When monoclinic Nb3CuO8 in P21/c, no. 14 is calculated with r²SCAN, the F_vib including zero-point energy at 50 K is 65 meV atom⁻¹, the F_vib including zero-point energy at 100 K is 64 meV atom⁻¹, the F_vib including zero-point energy at 200 K is 54 meV atom⁻¹, the F_vib including zero-point energy at 298 K is 38 meV atom⁻¹, the F_vib including zero-point energy at 600 K is -51 meV atom⁻¹ and the F_vib including zero-point energy at 1000 K is -223 meV atom⁻¹.